Simulation summary

r2SCAN gives MnW4Nb5 [#123] a colour CIELAB (L*) of 80, a colour CIELAB (a*) of 2, a colour CIELAB (b*) of 2 and a colour CIELAB (C*) of 2.
r2SCAN gives Ni9Co2Fe [#123] a colour CIELAB (L*) of 86, a colour CIELAB (a*) of 1, a colour CIELAB (b*) of 1 and a colour CIELAB (C*) of 1.
r²SCAN+rVV10 gives IrS2 [#2] a colour CIELAB (L*) of 72, a colour CIELAB (a*) of 0.00, a colour CIELAB (b*) of 0.00 and a colour CIELAB (C*) of 0.00.
r2SCAN gives GaZn3Ag4 [#123] a colour CIELAB (L*) of 89, a colour CIELAB (a*) of 4, a colour CIELAB (b*) of 1 and a colour CIELAB (C*) of 4.
r2SCAN predicts that Ga2AgSc3 [#164] has a colour CIELAB (L*) of 76, a colour CIELAB (a*) of 1, a colour CIELAB (b*) of 0.00 and a colour CIELAB (C*) of 1.
r2SCAN gives Pd6ZrSb [#123] a colour CIELAB (L*) of 81, a colour CIELAB (a*) of -3, a colour CIELAB (b*) of -1 and a colour CIELAB (C*) of 4.
r2SCAN gives Ga2AuCuZr2 [#156] a colour CIELAB (L*) of 78, a colour CIELAB (a*) of -1, a colour CIELAB (b*) of 4 and a colour CIELAB (C*) of 4.
r2SCAN gives Sc5PdPt2 [Pbam] a colour CIELAB (L*) of 74, a colour CIELAB (a*) of 3, a colour CIELAB (b*) of 13 and a colour CIELAB (C*) of 13.
r2SCAN gives Ga5Au2Sr [#71] a colour CIELAB (L*) of 86, a colour CIELAB (a*) of -1, a colour CIELAB (b*) of 2 and a colour CIELAB (C*) of 2.
r2SCAN gives SnPdCoTi [#216] a colour CIELAB (L*) of 71, a colour CIELAB (a*) of 4, a colour CIELAB (b*) of 0.00 and a colour CIELAB (C*) of 4.
r2SCAN gives Zn4CuHf [#123] a colour CIELAB (L*) of 78, a colour CIELAB (a*) of 4, a colour CIELAB (b*) of 0.00 and a colour CIELAB (C*) of 4.
r2SCAN gives PdCuAuIn [F-43m] a colour CIELAB (L*) of 83, a colour CIELAB (a*) of 0.00, a colour CIELAB (b*) of 26 and a colour CIELAB (C*) of 26.
r2SCAN gives In4La3Ca [#123] a colour CIELAB (L*) of 82, a colour CIELAB (a*) of -1, a colour CIELAB (b*) of 3 and a colour CIELAB (C*) of 4.
r2SCAN predicts that InY2Ge [#11] has a colour CIELAB (L*) of 71, a colour CIELAB (a*) of -1, a colour CIELAB (b*) of -3 and a colour CIELAB (C*) of 3.
r2SCAN predicts that SnHfRu2 [#123] has a colour CIELAB (L*) of 73, a colour CIELAB (a*) of 1, a colour CIELAB (b*) of 0.00 and a colour CIELAB (C*) of 1.
r2SCAN gives Sn4Zn3ScBa2 [#115] a colour CIELAB (L*) of 77, a colour CIELAB (a*) of 0.00, a colour CIELAB (b*) of 2 and a colour CIELAB (C*) of 2.
r²SCAN+rVV10 predicts that Mg2LaSb2 [#164] has a colour CIELAB (L*) of 67, a colour CIELAB (a*) of -5, a colour CIELAB (b*) of -3 and a colour CIELAB (C*) of 6.
r²SCAN+rVV10 gives SnHfSe4 [#10] a colour CIELAB (L*) of 64, a colour CIELAB (a*) of 1, a colour CIELAB (b*) of 6 and a colour CIELAB (C*) of 6.
r2SCAN predicts that GaAuLa6 [#139] has a colour CIELAB (L*) of 87, a colour CIELAB (a*) of -2, a colour CIELAB (b*) of 2 and a colour CIELAB (C*) of 3.
r2SCAN gives Ca2Ni3RuSi4 [P-4m2] a colour CIELAB (L*) of 80, a colour CIELAB (a*) of 1, a colour CIELAB (b*) of 8 and a colour CIELAB (C*) of 8.
r2SCAN gives Ta3Nb2Ir [Cmmm] a colour CIELAB (L*) of 81, a colour CIELAB (a*) of 1, a colour CIELAB (b*) of 3 and a colour CIELAB (C*) of 4.
r²SCAN+rVV10 gives PtBi4 [C2/c] a colour CIELAB (L*) of 81, a colour CIELAB (a*) of 1, a colour CIELAB (b*) of -3 and a colour CIELAB (C*) of 3.
r2SCAN gives RhRu4Zr5 [#123] a colour CIELAB (L*) of 75, a colour CIELAB (a*) of 3, a colour CIELAB (b*) of 2 and a colour CIELAB (C*) of 3.
r2SCAN gives Sn2RhMg8 [#71] a colour CIELAB (L*) of 85, a colour CIELAB (a*) of -2, a colour CIELAB (b*) of 0.00 and a colour CIELAB (C*) of 3.
r2SCAN predicts that Al3RhHf2 [#194] has a colour CIELAB (L*) of 77, a colour CIELAB (a*) of 0.00, a colour CIELAB (b*) of 6 and a colour CIELAB (C*) of 6.
r2SCAN gives Ni4AlSi [Pmc21] a colour CIELAB (L*) of 80, a colour CIELAB (a*) of 0.00, a colour CIELAB (b*) of 10 and a colour CIELAB (C*) of 10.
r2SCAN predicts that Hf2Ni2Pd [P4/mbm] has a colour CIELAB (L*) of 78, a colour CIELAB (a*) of 0.00, a colour CIELAB (b*) of 8 and a colour CIELAB (C*) of 8.
r2SCAN gives SrPdAl4 [Cmcm] a colour CIELAB (L*) of 83, a colour CIELAB (a*) of 2, a colour CIELAB (b*) of 0.00 and a colour CIELAB (C*) of 2.
r2SCAN predicts that PtPdSc [#194] has a colour CIELAB (L*) of 73, a colour CIELAB (a*) of 1, a colour CIELAB (b*) of -1 and a colour CIELAB (C*) of 2.
r2SCAN predicts that A15 HgTi3 has a colour CIELAB (L*) of 82, a colour CIELAB (a*) of 0.00, a colour CIELAB (b*) of 9 and a colour CIELAB (C*) of 9.
r2SCAN gives Ga3Au4AgBa2 [#115] a colour CIELAB (L*) of 84, a colour CIELAB (a*) of -3, a colour CIELAB (b*) of 1 and a colour CIELAB (C*) of 3.
r2SCAN gives Ga11Ca3 [#71] a colour CIELAB (L*) of 84, a colour CIELAB (a*) of 0.00, a colour CIELAB (b*) of -2 and a colour CIELAB (C*) of 2.